Simulation summary

Task: estimate the r²SCAN+rVV10 result for hexagonal VP (10-10) on tetragonal AlGaAs₂ (100) [zincblende (110)] (remark: this method failed a lab check: work of separation).
Answer: work of separation 1.14 J/m²

Q: What does HSE06+D3 give for As₂SSe₂ in R-3m?
A: The lowest optical phonon at the zone centre (negative if imaginary) is 47.92 cm⁻¹.

Task: estimate the r²SCAN+U+rVV10 result for CsMn₂SnCl₈ in P-3.
Answer: site moments (Mn) 4.23 μB and site moments (Sn) -0.23 μB

Task: estimate the r2SCAN result for Be2SnGeAs4 in I-4.
Answer: electrons per atom (filled shells, As 4s) 1.4, band centre from the valence band top (filled shells, As 4s) -11.13 eV, electrons per atom (filled shells, As 4p) 3.5 and band centre from the valence band top (filled shells, As 4p) -3.15 eV

Task: estimate the r2SCAN result for Ta₃Nb₈ in C2/m.
Answer: mean Bader charge (Ta) -0.13 e and mean Bader charge (Nb) 0.05 e

Q: What does r²SCAN+U give for CuCoRhF₆ in Pc?
A: The computed band gap is 0.00 eV.

Q: What does r²SCAN shifted to the HSE06 gap give for CsCu(SO4)2 in C2/m?
A: The refractive index at 589 nm (at 22° from c) is 2.47, the refractive index at 589 nm (at 14° from a) is 2.86 and the refractive index at 589 nm (at 6° from b) is 3.69.

Task: estimate the PBEsol+D3(BJ) result for K₂CaPbBr₆ in Fm-3m.
Answer: mean electron mass 0.42 electron masses

Q: What does r2SCAN give for Au5Zn2In in Cmmm?
A: The electrons per atom (filled shells, Au 5d) is 9.7, the band centre from the Fermi level (filled shells, Au 5d) is -4.93 eV, the electrons per atom (filled shells, Zn 3d) is 10, the band centre from the Fermi level (filled shells, Zn 3d) is -7.87 eV, the electrons per atom (filled shells, In 5s) is 1.3 and the band centre from the Fermi level (filled shells, In 5s) is -6.17 eV.

Task: estimate the r2SCAN result for Ce2P3N7 in C2/c.
Answer: volume 12.2 Å³ per atom

Q: What does r2SCAN give for Ti₂PtSi₂ in Immm?
A: The energy of formation is -0.88 eV per atom.

Q: What does HSE06 give for LaCu4In in F-43m (+2% biaxial strain in the (001) plane, other dimensions held)?
A: The computed smallest direct gap is 0.545 eV, the energy relative to the unstrained cell is 7.720 meV/atom and the mean in-plane stress, positive in tension is 3.446 GPa.

Task: estimate the r2SCAN result for SrAu₆Si in R-3m.
Answer: interband ε2 (3 eV) 9.4 and interband ε2 (5 eV) 4.8

Q: What does phonons alone in r²SCAN, at 300 K give for RhZn in Pm-3m?
A: The mean free path of electrons at 300 K in r2SCAN, with any correction for spin-orbit coupling is 17.2 nm and the phonon-limited resistivity at 300 K is 4.70 μΩ cm.

Task: estimate the HSE06 result for the InAu₇Ge₂ (100) surface in I4/mmm (6.5 Å thick film) (remark: doubtful: the cell's symmetry or starting geometry may have kept it from a lower structure).
Answer: work function 4.63 eV

Task: estimate the r2SCAN result for Ba₂MoN₃ in P-1.
Answer: energy above hull 0.0 meV/atom, cohesive energy 5.05 eV/atom and density 5.84 g/cm³

Q: What does r2SCAN give for PuOsB₄ in Cmmm?
A: The computed band gap with spin-orbit coupling is 0.00 eV.

Task: estimate the r²SCAN+rVV10 result for monoclinic Pt₆Si₅ (001) on hexagonal SrAgP (10-10).
Answer: shortest distance across 2.30 Å and interface dipole 1.50 eV

Task: estimate the r2SCAN result for Nb₃O in R-3c.
Answer: wavelength (dip in reflectance) 420 nm and reflectance (dip in reflectance) 53 %

Q: What does r2SCAN give for SrGaCmO4 in I4mm?
A: The computed least direct gap is 3.70 eV.

Task: estimate the r²SCAN with spin–orbit coupling result for electrons in Ca2SiB2O7 in P-421m.
Answer: highest power factor over relaxation time (300 K) 3.2 ×10¹⁰ W/(m K² s), highest power factor over relaxation time (600 K) 8.6 ×10¹⁰ W/(m K² s) and highest power factor over relaxation time (900 K) 15 ×10¹⁰ W/(m K² s)

Task: estimate the r²SCAN+rVV10 result for orthorhombic CaCl2 in Pnnm.
Answer: mean electron mass 0.94 electron masses

Q: What does PBEsol give for ordered TaMo₀.₇₅W₀.₂₅ in P4/mmm (at the lattice parameters of Ta₄Nb₃W)?
A: The density of states within about 0.2 eV of the Fermi level is 0.754 states/eV per atom.

Q: What does r²SCAN+rVV10 give for Cu₂InSnSe₄ in I-42m?
A: The mean Bader charge (Cu) is 0.42 e, the mean Bader charge (In) is 1.08 e, the mean Bader charge (Sn) is 1.00 e and the mean Bader charge (Se) is -0.73 e.

Task: estimate the PBEsol result for SnSi₅ in I-4m2 (remark: without LO-TO splitting).
Answer: top optical phonon 476 cm⁻¹

Q: What does LDA give for CaTlSeBr in R3m?
A: The energy of formation is -1.52 eV per atom.

Q: What does r²SCAN shifted to the HSE06 gap give for Cs₂RbAmF₆ in R-3m?
A: The onset of direct absorption at 1 per μm is 7.07 eV, the computed onset above band gap is 3.34 eV, the onset of direct absorption at 10 per μm is 7.66 eV, the direct absorption at 589 nm is 0.00 per μm and the efficiency of an ideal solar cell 0.5 μm thick by direct absorption is 0.1 %.

Q: What does r²SCAN+rVV10 give for C₅H₉NO₆S in P-1?
A: The energy of formation is -0.70 eV per atom.

Q: What does r2SCAN give for BaAl₃Si in I4mm?
A: The mean Bader basin volume (Ba) is 25.9 Å³, the mean Bader basin volume (Al) is 17.9 Å³ and the mean Bader basin volume (Si) is 32.9 Å³.

Task: estimate the r2SCAN result for BiRuO₄ in Pc.
Answer: distance to the next valence band of its spin 0.07 eV

Task: estimate the TM result for ordered Cd₀.₈Hg₀.₂Se₀.₂Te₀.₈ in Cm (remark: doubtful: the gap is so narrow that the bands may be inverted).
Answer: hole mass (harmonic mean over directions) 0.090 m_e

Q: What does r2SCAN give for the point defect Al_{Pt} in Cr3Si-type V₃Pt (x_Al = 12.5%)?
A: The lattice constant a is 4.780 Å, the mean distance from the doped site to its 12 nearest neighbours is 2.639 Å and the change in volume per atom is -0.184 %.